HfTe [Pnma] by HSE06 -> theoretical E_gap 0.00 eV